HfSe3 [P21/m]
functional: r2SCAN meta-GGA
CBM shift per unit temperature at 300 K excluding lattice expansion: -0.15 meV/K
fixed-lattice zero-point renormalisation of the conduction band edge: -49 meV
phonon-induced CBM shift at T = 300 K in a fixed cell: -70 meV

ordered Mg<sub>0.5</sub>Cd<sub>0.5</sub>Se [P-4m2, no. 115]
functional: r2SCAN meta-GGA
CBM shift per unit temperature at 300 K excluding lattice expansion: -0.24 meV/K
fixed-lattice zero-point renormalisation of the conduction band edge: -32 meV
phonon-induced CBM shift at T = 300 K in a fixed cell: -89 meV

orthorhombic CaTiO<sub>3</sub> [Pnma, no. 62]
functional: r2SCAN meta-GGA
CBM shift per unit temperature at 300 K excluding lattice expansion: 0.13 meV/K
fixed-lattice zero-point renormalisation of the conduction band edge: -157 meV
phonon-induced CBM shift at T = 300 K in a fixed cell: -121 meV

ordered GaAs<sub>0.75</sub>P<sub>0.25</sub> [P-43m, no. 215]
functional: r2SCAN meta-GGA
VBM shift per unit temperature at 300 K excluding lattice expansion: 0.13 meV/K
zero-point shift ΔE<sub>VBM</sub> without lattice expansion: 23 meV
phonon-induced shift of the valence band top at T = 300 K in a fixed cell: 49 meV

Pr<sub>2</sub>(C<sub>2</sub>O<sub>4</sub>)(HPO<sub>3</sub>)<sub>2</sub>·4H<sub>2</sub>O [P-1, no. 2]
functional: r2SCAN meta-GGA
remark: The zero-point shift is larger than 1.5 eV, far beyond any that we have tested, so it's doubtful; By 300 K the gap moves by over half of itself, which is too much for a theory of second order
CBM shift per unit temperature at 300 K excluding lattice expansion: -0.96 meV/K
fixed-lattice zero-point renormalisation of the conduction band edge: -983 meV
phonon-induced CBM shift at T = 300 K in a fixed cell: -1191 meV

CuAu-ordered GaAlAs2 [P-4m2]
functional: r2SCAN meta-GGA
CBM shift per unit temperature at 300 K excluding lattice expansion: -0.15 meV/K
fixed-lattice zero-point renormalisation of the conduction band edge: -22 meV
phonon-induced CBM shift at T = 300 K in a fixed cell: -54 meV

chalcopyrite In<sub>0.5</sub>Al<sub>0.5</sub>As
functional: r2SCAN meta-GGA
VBM shift per unit temperature at 300 K excluding lattice expansion: 0.18 meV/K
zero-point shift ΔE<sub>VBM</sub> without lattice expansion: 28 meV
phonon-induced shift of the valence band top at T = 300 K in a fixed cell: 68 meV